Crystal & Space group & Case & measured & Functional & Remark & Result \\
\hline
ScCdRbF6 & F-43m & - & - & r²SCAN & - & net magnetization 0.0 μB/atom \\
MoWTaP3 & P3m1 & - & - & PW91 & - & density of electronic states g(E) within roughly 0.2 eV on either side of the Fermi level 0.447 states/eV per atom \\
AlGaAcH & P3m1 & temperature: 300, bands: hse06, carriers: holes, doping: 19 & - & phonons at Γ and the response to a field (r²SCAN) & - & AMSET input static dielectric constant ε0 34.7; polar phonon effective energy ħω_eff 29 meV \\
LaNiGe2 & Cmcm & (131) surface & - & RPBE & - & RPBE-calculated hydrogen adsorption energy ΔE_H* -0.04 eV \\
Sr2Bi2Ti2OF2 & I4/mmm & - & - & PBEsol+DMFT at 600 K, paramagnetic & - & DMFT mass renormalization 1.4; DMFT-calculated electronic heat capacity coefficient per f.u. 14.6 mJ/(mol K²); largest equal-time local moment along one axis in DMFT 1.52 μ_B; largest screened local moment along one axis from paramagnetic DMFT 0.3 μ_B; paramagnetic DMFT band gap 0.0 eV \\
LaIrGa2 & Cmcm & - & - & the learned potential PET-MAD, at its own relaxed structure and not DFT's & - & volume V after geometry optimisation with a machine-learned force field 20.04 A^3/atom; ML-potential energy of formation for structures optimised with the same potential -0.835 eV atom⁻¹; machine-learned force field energy above the hull of competing phases at MLFF-optimised geometries -9 meV/atom \\
Ni3HgN & Pm-3m & - & - & PBEsol+DMFT at 600 K with a fixed double counting, paramagnetic & - & paramagnetic DMFT band gap 0.0 eV; DMFT mass renormalization 1.5; DMFT-calculated electronic heat capacity coefficient per f.u. 9.1 mJ/(mol K²); largest equal-time local moment along one axis in DMFT 1.02 μ_B; largest screened local moment along one axis from paramagnetic DMFT 0.1 μ_B \\
RuAlO4 & P2_1/c & - & - & a test of r²SCAN+rVV10's magnetic order (no splitting calculated) & - & mean altermagnetic spin-splitting energy calculated with the HSE06 hybrid functional 0.000 eV \\
Al2Ca3Si4 & P-3m1 & - & - & r²SCAN & - & E_f -0.4 eV atom⁻¹ \\
TlIO3 & R3m & - & - & r²SCAN & - & high-frequency dielectric constant 4.27; frequency of the lowest-lying optic mode at the zone centre 42 1/cm; maximum zone-center phonon frequency with LO-TO splitting 787 1/cm; mean polar phonon frequency 46 1/cm \\
FeB & Pnma & - & saturation moment per atom 0.56 μB (extrapolated to 0 K) & PBEsol & - & net magnetization 0.6 μB/atom \\
Ta4SiH5 & P4/nmm & - & - & r²SCAN & - & theoretical density 12.89 g/cm3; energy above the lowest-energy combination of other phases 132 meV/atom; cohesive energy 4.98 eV atom⁻¹; density of states at the Fermi level 0.25 per eV per atom \\
ordered In0.75Al0.25As & P-4m2 & - & - & PET-OMAD-S (machine-learned potential) & - & elastic stiffness constant C44 34.81 GPa; Poisson's ratio (Voigt–Reuss–Hill average) 0.296; empirically predicted hardness HV 3.910 GPa; longitudinal wave velocity of the polycrystalline aggregate 4.149 km s⁻¹; isotropic aggregate VS 2.232 km s⁻¹; Debye temperature from elastic constants 247.9 K \\
InCuCs2Br6 & Fm-3m & - & - & r²SCAN & - & cell volume per atom 31 A^3/atom \\
CdNaSb & F-43m & - & - & r²SCAN & - & net magnetization 0.0 μB/atom \\
Ge2TeI2 & R-3m & - & - & HSE06 & - & calculated energy band gap 1.7 eV \\
AgBiTe2 & P21/m & - & AgBiTe2 (room-temperature phase, hexagonal): density 8.3 g/cm³ (298 K, not thermodynamically stable, X-ray) & r²SCAN+rVV10 & - & theoretical density 7.56 g/cm3; cohesive energy 2.85 eV atom⁻¹ \\
VCo17O24 & P-3m1 & - & - & a learned potential, Reuss's bound at 300 K, on a structure that the potential relaxed and DFT didn't & - & Reuss bulk modulus at room temperature from a machine-learning interatomic potential 218.4 GPa \\
PbK2O3 & Cmc2_1 & - & - & HSE06 & - & calculated energy band gap 2.7 eV \\
V2ScGeB4 & P3m1 & - & - & r²SCAN & - & theoretical density 5.28 g/cm3; cohesive energy 5.99 eV atom⁻¹; density of states at the Fermi level 0.43 per eV per atom \\
V2CdO5Cl2 & P2_1/m & - & - & HSE06 & - & calculated energy band gap 1.9 eV \\
Ag13Mg7 & P2/m & - & - & r²SCAN & - & cell volume per atom 18 A^3/atom \\
TaRuNa2O6 & R-3 & - & - & r²SCAN & - & maximum atomic magnetic moment μ_max 1.40 μ_B; saturation magnetic polarisation Js 0.00 T \\
Ca3As2 & R-3c & - & - & r²SCAN+rVV10 & - & E_f -1.3 eV atom⁻¹ \\
Mn4CaO8 & C2/m & - & - & r²SCAN+U & - & E_f -2.2 eV atom⁻¹ \\
CoCuF6 & C2 & - & - & r²SCAN+U & - & E_f -1.9 eV atom⁻¹ \\
Ti2CGe MAX phase & P6_3/mmc & under 9 GPa pressure & - & PBEsol & doubtful & density of electronic states g(E) within roughly 0.2 eV on either side of the Fermi level 0.365 states/eV per atom \\
ordered Mg0.25Hg0.25Cd0.5Te & C2 & - & - & r²SCAN+rVV10 & - & net magnetization 0.0 μB/atom \\
CaGa2As2 & R-3m & - & CaGa2As2 (trigonal): density 4.793 g/cm³ (200 K, calculated from X-ray cell) & r²SCAN+rVV10 & - & theoretical density 4.83 g/cm3; energy above the lowest-energy combination of other phases -25 meV/atom; cohesive energy 3.65 eV atom⁻¹ \\
schiavinatoite (NbBO4) & - & - & - & r²SCAN & - & calculated smallest direct gap 3.13 eV \\
fluorite-type Ga2Pt & Fm-3m & - & - & r²SCAN & - & solar absorptivity of a planar surface 22 %; plasmonic figure of merit −ε′/ε″ at 633 nm 2.57; reflectance (633 nm) 84 %; visible light transmittance of a film 10 nm thick 50 %; polarised reflectance contrast ΔR at 633 nm 0 points; second-highest principal plasma energy divided by the highest 1 \\
PaCsTe3 & Pm-3m & - & - & r²SCAN+rVV10 & - & net magnetization 0.0 μB/atom \\